Calculated properties

r2SCAN+U predicts that Cu2As2O7 in Fdd2 has a unit cell volume (88 atoms) of 1060 Å³. GGA-PBEsol predicts that SnGe3RuP4 in P1, No. 1 has a unit cell volume (9 atoms) of 168.8 Å³. LDA gives CoNiSn4 in P4/mmm, No. 123 a volume of the conventional unit cell of 113.6 Å³ and a number of atoms in the cell of 6. r²SCAN gives Rb3CuTiSe4 in P2/c, No. 13 a unit cell volume of 597.2 Å³, a number of atoms in the cell of 18 and a volume per atom of 33.18 Å³. GGA-PBEsol predicts that AlB3Sb3As in Cm, No. 8 has a volume of the unit cell of 305.8 Å³ and a number of formula units Z of 2. PET-OMat-S (machine-learned potential) predicts that Sc6GeTe5 in C2/m has a cell volume (Z = 2) of 602.4 Å³. r²SCAN predicts that Ba2Mg3Cd in R-3m, No. 166 has a volume of the unit cell (hexagonal axes) of 592.6 Å³ and a number of formula units Z of 3. GGA-PBEsol predicts that Ba2AuSe2Br in R-3m, No. 166 has a volume of the unit cell (hexagonal axes) of 679.5 Å³, a number of formula units Z of 3 and a volume per atom of 37.75 Å³.